[r2SCAN+rVV10] Ba2AuP2 (space group C2/m): Pugh ratio (K/G) = 1.82, longitudinal acoustic velocity = 3.88 km/s, sound velocity vT (shear mode) = 2.18 km/s, mean acoustic wave velocity = 2.43 km/s, T_Debye = 240 K, minimum phonon thermal conductivity = 0.51 W/m·K
[r2SCAN] W-Tc-Ir compound WTcIr2 (space group Ama2, #40): average formation energy E_f for a vacancy set = 3.11 eV
[r2SCAN] La-Au-In-Al compound La2Au3InAl4 (space group P-4m2, #115): number of 5s electrons per indium atom in filled states = 1.0, centre of gravity of the occupied In 5s states with respect to the Fermi energy = -6.37 eV, number of 5p electrons per indium atom in filled states = 2.3, centre of gravity of the occupied In 5p states with respect to the Fermi energy = -3.31 eV, number of 3p electrons per aluminum atom in filled states = 2.2, centre of gravity of the occupied Al 3p states with respect to the Fermi energy = -2.99 eV
[MACE-MPA-0+D3(BJ) (machine-learned potential)] stannite Cu2CdGeTe4, at 2 GPa (remark: without LO-TO splitting): maximum zone-center phonon frequency (no LO-TO splitting) = 227 1/cm
[r2SCAN+rVV10] Y5Co2Te2 (yttrium cobalt telluride) (space group Cmcm, #63): mean atomic volume = 25 Å³/atom
[r2SCAN+rVV10] Cs2NpCl4F2 (space group C2/m): energy above the hull (EAH) = 48 meV atom⁻¹, cohesive energy (E_coh) = 4.29 eV/atom, crystallographic density Dx = 4.18 g/cm3, formation energy with SOC = -2.772 eV/atom
[r2SCAN with HSE06 band edges] Mg3ZrTi2N6 (magnesium zirconium titanium nitride) (space group C2/m, #12), Ti vacancy defect (Vac_Ti) (remark: further charges may be stable; By its imaginary polar vibration the perfect crystal would distort at 0 K, and these numbers are for the undistorted form): ZPL for capture of a valence-band hole (initial charge state +1) = 1.14 eV, Franck–Condon relaxation energy on hole trapping by the +1 charge state = 0.73 eV, avg. phonon energy (h⁺ capture at q = +1) = 79 meV, HR factor S, lower limit (h⁺ capture, charge state +1) = 9.2, classical barrier for nonradiative hole capture in charge state +1 = 0.06 eV
[rVV10] Al-Rh-Ni compound AlRh2Ni (space group P4/mmm, #123): density of states N(E) averaged over approximately EF ± 0.4 eV = 1.065 states/eV per atom
[r2SCAN with HSE06 band edges] zinc-blende BeS (space group F-43m), interstitial Cu (remark: further charges may be stable): E(-1/+1) - E_VBM = 3.85 eV, E_CBM - E(-1/+1) = 0.24 eV
[r2SCAN] PdTe5 (space group P-3m1): enthalpy of formation = -0.1 eV/atom
[HISS] VSe (space group Cmcm), Co substituting for V, 1 in 16: computed occupied-unoccupied gap = 2.997 eV, total magnetic moment per cell = 0.000 μB, max. atomic spin moment ms = 2.696 μB
[PBEsol] Sc3InAl2N6 (space group P-3m1): lowest zone-center optical phonon frequency (negative if imaginary) = 91.71 1/cm, average high-frequency dielectric constant = 8.336, mean κ_lat (T = 300 K) = 10.67 W/m·K, lattice thermal conductivity κ⊥ (normal to c) at 300 K = 12.10 W/m·K, c-axis lattice thermal conductivity at 300 K = 7.797 W/m·K, κl,avg (300 K, no isotope scattering) = 10.68 W/m·K
[r2SCAN+U] Rb2Cu3NiF12 (rubidium copper nickel fluoride) (space group C2, #5): Bader volume averaged over Rb sites = 29.2 Å³, Bader volume averaged over Cu sites = 7.5 Å³, Bader volume averaged over Ni sites = 8.5 Å³, Bader volume averaged over F sites = 14.1 Å³
[r2SCAN+U and HSE06] Fe1 O8 Rb1 S2 (space group P-3, #147): static dielectric constant = 8
[PET-OMAD-S (machine-learned potential)] C1 S3 Y4 (space group I4/mmm, #139), N substitutional on S (N_S) (site 1 of 2), 1 in 12: ΔE_sub = 1.5 eV
[r2SCAN] La-Pd-Pt compound LaPdPt2 (space group P4/mmm, #123): R(450 nm) = 51 %, R(550 nm) = 54 %, R(633 nm) = 51 %, R(650 nm) = 51 %
[PBEsol] Fe-Pt-Ni compound Fe3PtNi4 (space group Pmmm, #47), -1% uniaxial strain along [100]: magnetic moment = 1.4 Bohr magnetons per atom
[r2SCAN] Dy-Pd-Pb compound Dy2Pd2Pb (space group P4/mbm, #127), interchange of one Pb atom and one Pd atom, charge: 0: swap energy ΔE_swap for two nearby atoms = 1.34 eV
[PBEsol] ordered Ti0.5Hf0.5B (space group Amm2, #38): incompressibility = 208 GPa
[r2SCAN] Mg-Ag-Al compound Mg4Ag5Al (space group P4/mmm, #123): R(450 nm) = 80 %, R(550 nm) = 75 %, R(633 nm) = 67 %, R(650 nm) = 66 %
[r2SCAN] La6AuAl2 (space group P-62m): DOS(EF) (with SOC) = 1.21 per eV per atom
[PBEsol] VFeSb (vanadium iron antimonide) (space group F-43m, #216), -2.4% biaxial strain in the (001) plane: strain-induced change in total energy = 20.30 meV atom⁻¹, avg. in-plane stress (+ = tension) = -8.896 GPa
[r2SCAN+rVV10] Chevrel-phase Mo3Te4(10-11)/monoclinic Ta2O5(111) (remark: this method failed a lab check: work of separation): work of separation (WoS) = 0.61 J m-2
[PET-OMat-S (machine-learned potential)] Ca-Mg-Zn-Al compound CaMgZn2Al (space group I-4m2, #119): lowest zone-center optical phonon frequency (negative if imaginary) = 105.8 1/cm
[r2SCAN+U] monoclinic Mo9O26 (space group P2/c, #13): Pugh ratio (K/G) = 1.98, longitudinal acoustic velocity = 6.24 km/s, sound velocity vT (shear mode) = 3.43 km/s, mean acoustic wave velocity = 3.82 km/s, T_Debye = 468 K, minimum phonon thermal conductivity = 1.2 W/m·K
[r2SCAN+U+rVV10] CsK2MnCl6 (space group P21/c): energy above the hull (EAH) = 63 meV atom⁻¹, crystallographic density Dx = 2.68 g/cm3
[SevenNet-0 (machine-learned potential)] ordered K0.5Na0.5TaO3 (space group Amm2, #38): mean atomic volume = 13 Å³/atom
[r2SCAN+rVV10] monolayer PbI2/Ni(111) interface: unrelaxed separation energy per unit area = 0.601 J m-2, interlayer distance = 2.54 angstrom, work function Φ of the contact = 4.83 eV, VL shift on addition of the two-dimensional layer = -0.932 eV
[r2SCAN shifted to the HSE06 gap] Ag2 H3 N11 (space group P2_1/c, #14): direct absorption onset at α = 1 μm⁻¹ = 4.94 eV, computed absorption onset relative to the band gap = 0.04 eV, direct absorption onset at α = 10 μm⁻¹ = 5.45 eV, direct absorption coefficient at 589 nm = 0.00 per μm, η_max of an ideal 0.5 μm thick solar cell (direct transitions only) = 0.0 %
[r2SCAN] N2 S3 Sm4 (space group C2/m, #12): C44 = 45.8 GPa, C55 = 28.0 GPa, C66 = 59.4 GPa, C15 = -16.5 GPa, C25 = -9.6 GPa, C35 = -4.8 GPa
[r2SCAN with HSE06 band edges] Ca3Al3NbSi2O14 (space group P321), B on Si's site: zero-phonon line energy E_ZPL for capture of an electron by the defect with charge 0 = 3.66 eV, lattice relaxation energy for electron capture by the 0 charge state = 1.68 eV, mean energy of the phonons coupled to electron capture by a center of charge 0 = 77 meV, lower bound to the Huang-Rhys S factor for electron capture at a centre in charge state 0 = 21.9, classical CC-diagram barrier to nonradiative electron trapping by a defect of charge 0 = 0.59 eV, peak photon energy emitted if electron capture by the 0 charge state is radiative = 1.98 eV
[r2SCAN] Rb2PuAs2O6 (space group C2/m): plutonium site moment = 3.57 μB